Q: What does r2SCAN give for ErFeB4 [Pbam]?
A: The shear modulus is 197 GPa, the Young's modulus is 448 GPa, the Poisson ratio is 0.14, the density is 7.88 g/cm³, the hydrostatic bulk modulus is 203 GPa and the universal anisotropy index is 0.13.